Within r2SCANh, VTi15O24 (space group P1) is found to have a conventional cell volume of 419.6 Å³ and a number of atoms in the cell of 40. In3Pt2 (space group P-3m1) was studied in PET-OMat-S (machine-learned potential), where its conventional cell volume equals 104.2 Å³, its number of formula units Z equals 1 and its volume per atom equals 20.84 Å³. Within SevenNet-0 (machine-learned potential), PbAgAs (space group P4_2/mmc) is found to have a conventional cell volume (6 atoms) of 179.7 Å³. Within PBE+U, Cs2Cr6O13 (space group C2/m) is found to have a conventional cell volume of 558.6 Å³ and a number of atoms in the cell of 42.